Ba2 Bi2 O5 (P2₁/m); DFT-PBE; conventional cell volume (18 atoms) 402.5 Å³; volume per atom 22.36 Å³
MoCu2Ru2Ni3 (Pmm2); vdW-DF2; unit cell volume 109.6 Å³; number of formula units Z 1
Cs3(OH)3·2H2O (Amm2); r²SCAN+rVV10; conventional cell volume 409.5 Å³; number of formula units Z 2
Ge1 La1 Ni2 (R3̄m); DFT-PBEsol; cell volume V (hexagonal axes, 12 atoms) 210.4 Å³
eulytite (Bi₄Si₃O₁₂); DFT-r2SCAN; volume of the unit cell 1097 Å³; number of formula units Z 4
Co1 Ge2 Hf1 Si2 (R3m); SCAN+rVV10; unit cell volume (hexagonal axes, Z = 3) 283.0 Å³
Pd1 Rh1 Ti1 (P6₃/mmc); DFT-r2SCAN; unit cell volume 88.14 Å³; number of formula units Z 2
baddeleyite-type TiO2 (P21/c); DFT-HSE06; unit cell volume (Z = 4) 115.0 Å³
Fe7 Ga1 O32 P8 (P1); r²SCAN+U; conventional cell volume (48 atoms) 752.6 Å³
B4 Li2 O7 (Pmn2₁); DFT-r2SCAN; unit cell volume 209.0 Å³; number of atoms in the cell 26
Fe2 Mn1 Pd1 (I4/mmm); DFT-r2SCAN (remark: not the ground state); conventional cell volume (Z = 2) 108.6 Å³
Ir4Al3Ga (Im-3m); r²SCAN+rVV10; cell volume V 215.3 Å³; number of formula units Z 2; volume per atom 13.46 Å³
Cu1 In2 Sm1 (Cmcm); DFT-r2SCAN; volume of the conventional unit cell 351.8 Å³; number of atoms in the cell 16; volume per atom 21.99 Å³
C8 La1 (P6/mmm); MACE-MPA-0 (machine-learned potential); volume of the unit cell (Z = 1) 103.1 Å³
C5 Mo3 V1 W1 (Amm2); DFT-r2SCAN; unit cell volume 203.6 Å³; number of atoms in the cell 20
rock-salt VH; DFT-PBE; unit cell volume (8 atoms) 61.28 Å³; volume per atom 7.660 Å³
K2 Pd1 Te2 (Cmc2₁); DFT-r2SCAN; volume of the conventional unit cell (20 atoms) 675.0 Å³; volume per atom 33.75 Å³
Ba1 Ca2 N4 Sr1 Zn2 (Amm2); DFT-PBEsol; cell volume 364.0 Å³; number of formula units Z 2; volume per atom 18.20 Å³
Au2 Ba1 Bi2 (P2₁/m); DFT-PBEsol; unit cell volume 279.5 Å³; number of formula units Z 2; volume per atom 27.95 Å³
Mg1 Pt2 Ta1 (Fm3̄m); vdW-DF3-opt2; volume of the unit cell (16 atoms) 261.5 Å³
Ba1 Mg1 O8 Si2 Zn2 (P3̄); SevenNet-l3i5 (machine-learned potential); unit cell volume (Z = 1) 169.7 Å³
B1 Hf1 Zr1 (P2/m); DFT-PBEsol; cell volume V (12 atoms) 193.6 Å³
Ba2 O7 Si2 Zn1 (C2/c); HSEsol; unit cell volume (48 atoms) 696.5 Å³
As2 Cd2 Sr1 (P3̄m1); DFT-PBEsol; conventional cell volume 125.3 Å³; number of atoms in the cell 5
Rh2 Ti1 V3 (P4mm); PET-OMat-S (machine-learned potential); unit cell volume 84.37 Å³; number of atoms in the cell 6
YMnO3 (P63cm); r²SCAN+rVV10; cell volume V (Z = 6) 367.5 Å³
Al4 In1 N2 P3 (R3m); SevenNet-0+D3(BJ) (machine-learned potential); unit cell volume (hexagonal axes) 508.5 Å³; number of formula units Z 3
Hg3 Mg3 S5 Se1 (P3m1); PET-OMAD-S (machine-learned potential); volume of the unit cell 232.6 Å³; number of atoms in the cell 12
Be3 Cd2 S7 Zn2 (R3m); PET-OMAD-S (machine-learned potential); unit cell volume (hexagonal axes, Z = 3) 772.9 Å³; volume per atom 18.40 Å³
Al2 C4 Nb3 Ti3 (P3m1); PET-OMat-S (machine-learned potential); unit cell volume 159.3 Å³; number of formula units Z 1; volume per atom 13.27 Å³
O6 Pb1 Sr1 Ti2 (P4/mmm); DFT-PBEsol; volume of the conventional unit cell 119.4 Å³; number of atoms in the cell 10
CuRh2O4 (Fd-3m); DFT-PBEsol; volume of the conventional unit cell (Z = 8) 609.6 Å³; volume per atom 10.89 Å³